Calculated properties

rhombohedral AgBiS<sub>2</sub> (silver bismuth sulphide) (R-3m) / r2SCAN meta-GGA / energy above hull 10 meV/atom / cohesive energy 3.08 eV/atom / density 7.11 g/cm³ / formation energy with spin-orbit coupling -0.232 eV/atom [experiment: AgBiS2 (matildite, P-3m1): density 6.9 g/cm³ (measured density); AgBiS2 (phase not stated): formation enthalpy -118.6 kJ/mol (298 K, EMF)]
SrPdCu2Si (Imm2) / r2SCAN meta-GGA / formation energy -0.4 eV per atom
bixbyite scandium sesquioxide (Ia-3), migration of the platinum interstitial, q=0 / r2SCAN meta-GGA / migration barrier (in all three dimensions) 1.18 eV
Si(111) contacted by MoSi<sub>2</sub>, with N segregated at the interface / r2SCAN with HSE06 band edges (remark: this method failed its lab check) / electron barrier 0.68 eV / hole barrier 0.43 eV
orthorhombic CdSiN<sub>2</sub> (Pna2<sub>1</sub>) / Boltzmann equation in the hybrid HSE06 / share of the lattice thermal conductivity that is tunnelling between modes in HSE06 at 300 K 0.94 % / ratio of the best direction's lattice thermal conductivity to the worst's at 300 K by the Boltzmann equation in HSE06 1.19 / lattice thermal conductivity in its worst direction at 300 K by the Boltzmann equation in HSE06 25.27 W/(m K) / mean width of the phonons, as a share of their frequency, in HSE06 at 300 K 0.8 % / mean lattice thermal conductivity at 300 K by the Boltzmann equation in HSE06 27.83 W/(m K)
Ca2CuO3 (Immm), O 1s core level / HSE06 hybrid DFT / binding energy from the valence band top 526.99 eV
hübnerite (manganese tungsten oxide) / r2SCAN with spin–orbit coupling / magnetic anisotropy constant 0.084 MJ/m³ / magnetic anisotropy energy 0.037 meV per magnetic atom
orthorhombic Zn-Sn compound Zn<sub>3</sub>Sn<sub>5</sub> (Pmmm) / DFT-LDA / volume 22 Å³ per atom
orthorhombic barium lanthanum manganese sulfide (BaLaMnS<sub>4</sub>) (Cmcm) / r2SCAN with spin–orbit coupling / magnetic anisotropy constant 0.064 MJ/m³ / magnetic anisotropy energy 0.066 meV per magnetic atom / magnetic anisotropy field 0.57 T / magnetic hardness parameter 1.01 / bound on the energy product 16 kJ/m³ / spin magnetisation 0.28 T
monoclinic lithium ruthenium oxide (LiRu<sub>3</sub>O<sub>8</sub>) (P2<sub>1</sub>/c) / r2SCAN shifted to the HSE06 gap / computed onset above band gap 0.14 eV / onset of direct absorption at 10 per μm 1.74 eV / direct absorption at 589 nm 36 per μm / efficiency of an ideal solar cell 0.5 μm thick by direct absorption 27.6 %
Si(110) contacted by Sc<sub>5</sub>Si<sub>3</sub>, with Sb segregated at the interface / r2SCAN with HSE06 band edges (remark: this method failed its lab check) / electron barrier 0.22 eV / hole barrier 0.89 eV
rhombohedral indium aluminum tin nitride (InAlSn<sub>3</sub>N<sub>4</sub>) (R3m) / r2SCAN+rVV10 / formation energy -0.3 eV per atom
orthorhombic Fe<sub>3</sub>O<sub>4</sub> (triiron tetraoxide) (Imma) / r2SCAN+U / density 5.11 g/cm³ [experiment: Fe3O4 (magnetite, Fd-3m): density 5.175 g/cm³ (specific gravity)]
orthorhombic GdY<sub>2</sub>SbO<sub>7</sub> (Cmcm) / r2SCAN meta-GGA / mean electron effective mass 0.62 electron masses
rhombohedral Ni-Rh compound Ni<sub>3</sub>Rh<sub>2</sub> (R-3m) / r2SCAN meta-GGA / magnetisation 0.74 T / spin polarisation at Fermi level -60 %
rhombohedral K<sub>2</sub>BrCl (R-3m) / r2SCAN+rVV10 / field gradient Vzz (K) 0.023 ×10²¹ V/m² / field gradient's asymmetry (K) 0.00 / quadrupole coupling size (K) 0.033 MHz / highest NQR line (K) 0.016 MHz / field gradient Vzz (Br) 1.30 ×10²¹ V/m² / field gradient's asymmetry (Br) 0.00